AgAuMg₄Pt₂ (space group R3̄m, No. 166) by DFT (r2SCAN) → bulk modulus B_0 106 GPa
SrPt3Al9 (space group R32) by DFT (r2SCAN) → bulk modulus B_0 113 GPa
F₂LuS₂Sc (space group Imma, No. 74) by PBE0+SOC → bulk modulus B_0 122 GPa
Ni₂ScZr (space group P4/mmm, No. 123) by MACE-MPA-0 (machine-learned potential) → bulk modulus B_0 110 GPa